CrNiPd2 [P4/mmm] by DFT (r2SCAN) → Ni NQCC (absolute value) 9.46 MHz, highest ν_NQR(Ni) 4.96 MHz, principal component of the electric field gradient at the palladium site 4.58 ×10²¹ V/m², EFG asymmetry (Pd) 0.96, Pd NQCC (absolute value) 73.2 MHz, highest ν_NQR(Pd) 19.5 MHz
Ag2Nb4O11 [R3c] by DFT (r2SCAN) → silver 4d occupation number per atom 9.9, occupied Ag 4d band center relative to the valence band maximum -1.08 eV, niobium 4d occupation number per atom 2.5, occupied Nb 4d band center relative to the valence band maximum -4.27 eV, oxygen 2p occupation number per atom 4.9, occupied O 2p band center relative to the valence band maximum -2.93 eV
Ba3CdTa2O9 [P-3m1] by DFT (r2SCAN) → κ_lat along the a axis at room temperature from the phonon Boltzmann equation in r2SCAN 2.65 W/mK, κph(300 K) parallel to b from the Peierls–Boltzmann equation at the r²SCAN level 2.65 W/mK, c-axis lattice thermal conductivity at room temperature from the Boltzmann transport equation with r2SCAN 1.77 W/mK, κ-weighted median phonon MFP (r2SCAN, BTE, 300 K) 2.5 nm, lattice contribution to the thermal conductivity at room temperature (directional average, single isotope per element, r2SCAN + BTE) 2.36 W/mK, four-phonon contribution to the total scattering rate of heat-carrying phonons at room temperature (BTE, r2SCAN) 21.0 %
GeSiS4 [I-4], N atom occupying a S lattice site (N_{S}), growth conditions giving the lowest defect formation energy by r2SCAN with HSE06 band edges → energy of formation for net charge +1 with the electron chemical potential at the VBM 2.65 eV, energy of formation for net charge 0 with the electron chemical potential at the VBM 2.96 eV, energy of formation for net charge -1 with the electron chemical potential at the VBM 4.15 eV